DFT results

Task: estimate the r²SCAN result for CaBAs [C2/m].
Answer: volume of the conventional unit cell 258.2 Å³ and number of formula units Z 4

Task: estimate the LDA result for NaAg2PS4 [I-42m].
Answer: unit cell volume (16 atoms) 334.7 Å³

Q: What does PET-MAD-S 1.6 (machine-learned potential) give for ZrTiSn [P4/nmm]?
A: The volume of the conventional unit cell is 127.4 Å³ and the number of atoms in the cell is 6.

Q: What does r²SCAN give for Hf1 Ir2 Sr1 Zr1 [I4̄m2]?
A: The cell volume is 228.9 Å³ and the number of formula units Z is 2.

Task: estimate the rev-vdW-DF2 result for Ca1 O3 Pt1 [Cmcm].
Answer: unit cell volume 230.2 Å³ and number of formula units Z 4

Task: estimate the GGA-PBEsol result for cubic KMnF₃.
Answer: unit cell volume (Z = 1) 72.01 Å³

Q: What does rigid-ion Morse (force field) give for pyrite-type SnO₂ [Pa3̄]?
A: The unit cell volume (Z = 4) is 133.3 Å³.

Q: What does HSE06 give for Ga3 Hf1 Nb2 [P2/m]?
A: The conventional cell volume (Z = 1) is 101.5 Å³ and the volume per atom is 16.92 Å³.

Task: estimate the r²SCAN result for Ir19 Si12 Y5 [P6̄2m].
Answer: cell volume V 558.0 Å³ and number of formula units Z 1

Task: estimate the MACE-MPA-0+D3(BJ) (machine-learned potential) result for PbSiPAs [R3m].
Answer: volume of the unit cell (hexagonal axes) 316.3 Å³ and number of formula units Z 3

Q: What does HSE06 give for Li1 Lu1 O2 [R3̄m]?
A: The volume of the unit cell (hexagonal axes) is 171.0 Å³ and the number of atoms in the cell is 12.

Task: estimate the GGA-PBE result for Ba1 Ni1 O5 Y2 [Immm].
Answer: cell volume 249.3 Å³ and number of atoms in the cell 18

Task: estimate the PET-OMAD-S (machine-learned potential) result for Co6 Ge3 Si3 Zr1 [P6̄m2].
Answer: conventional cell volume (13 atoms) 159.2 Å³

Q: What does LDA give for Heusler ScAu₂Al?
A: The unit cell volume (16 atoms) is 269.2 Å³.

Task: estimate the TPSS result for Ge2 Pb1 Si1 [P4̄m2].
Answer: unit cell volume (Z = 1) 107.3 Å³ and volume per atom 26.83 Å³

Task: estimate the GGA-PBEsol result for Rh3 Zn1 [P4/mmm].
Answer: cell volume V 53.65 Å³ and number of atoms in the cell 4